Computed values

## hexagonal Ti₂Mn₃Ga (#194), double counting: fixed, bands: r2scan, kelvin: 600
r2SCAN+DMFT at 600 K with a fixed double counting results
magnetic ions' share of the states at the poorer edge of the gap by DMFT, taken as 0 if there is no gap or a wide band sets it: 0.00 %

## orthorhombic RbF·2H₂O (#26)
r2SCAN+rVV10 results
hole mass (along c): 4.2 m_e
hole mass (along b): 8.6 m_e
hole mass (along a): 11 m_e

## Ga4GeN5 (I-4)
r2SCAN+rVV10 results
net moment: 0.00 μB per atom

## NiAsO2 (P1), spins alternating (110) planes
r2SCAN results
volume: 12.8 Å³ per atom

## trigonal RbMgCrBr₆ (#149), (112̄0) facet, 6.6 Å film
r2SCAN results
net moment: 0.33 μB per atom

## orthorhombic K₂AuBi (#63), p-type carriers
HSE06 + spin-orbit coupling results
highest power factor over relaxation time (300 K): 20 ×10¹⁰ W/(m K² s)
highest power factor over relaxation time (600 K): 39 ×10¹⁰ W/(m K² s)
highest power factor over relaxation time (900 K): 50 ×10¹⁰ W/(m K² s)

## Ru2ZnSn (Fm-3m)
r2SCAN results
mean Bader basin volume (Ru): 16.9 Å³
mean Bader basin volume (Zn): 11.0 Å³
mean Bader basin volume (Sn): 14.8 Å³

## chalcomenite (CuSeO₃·2H₂O)
HSE06 results
calculated band gap: 4.14 eV